First-principles data

PBEsol+DMFT run on Mo-W-Ni compound MoWNi8 [P2/m, no. 10] finished: γ_el = 115.1 mJ/(mol K²)
r2SCAN+rVV10 run on AgHg2InS4 [I-42m] finished: C_V at 50 K = 81.6 J/(mol K), C_V at 100 K = 127.2 J/(mol K), C_V at 200 K = 172.0 J/(mol K), C_V at 298 K = 186.4 J/(mol K), C_V at 600 K = 196.0 J/(mol K), C_V at 1000 K = 198.4 J/(mol K)
DFT-r2SCAN run on Na4MnPu3S8 (sodium manganese plutonium sulfide) [R-3m, no. 166] finished: ΔE_hull = 6 meV/atom, cohesive energy per atom = 4.29 eV atom⁻¹, total density of states (TDOS) at E_F = 0.50 per eV per atom, band-structure Sommerfeld coefficient γ_band = 18.7 mJ/(mol K²), density = 5.21 g/cc, heat of formation with spin-orbit effects included = -1.737 eV atom⁻¹
PBEsol+DMFT run on hexagonal Fe3Ge, -1.2% equibiaxial strain in (0001) finished: γ_el = 88.16 mJ/(mol K²)